monoclinic Rb₂InTe₂ (space group P2₁/c) by a fit to the RPA's screening (on r2SCAN's bands) → screening wavenumber 1.07 Å⁻¹
monoclinic Rb₂SnTe₄ (space group P2₁/c) by a fit to the RPA's screening (on r2SCAN's bands) → screening wavenumber 1.07 Å⁻¹
orthorhombic ordered InAs₀.₇₅P₀.₂₅ (space group Pmm2) by a fit to the RPA's screening (on r2SCAN's bands) → screening wavenumber 1.15 Å⁻¹
monoclinic ScSbS₃ (space group P2₁/m) by a fit to the RPA's screening (on r2SCAN's bands) → screening wavenumber 1.25 Å⁻¹
tetragonal ThGeO₄ (space group I4₁/a) by a fit to the RPA's screening (on r2SCAN's bands) → screening wavenumber 1.44 Å⁻¹
orthorhombic ZrSn₂O₆ (space group Pmn2₁) by a fit to the RPA's screening (on r2SCAN's bands) → screening wavenumber 1.41 Å⁻¹
cubic AlPO₄ (space group I-43m) by a fit to the RPA's screening (on r2SCAN's bands) → screening wavenumber 1.23 Å⁻¹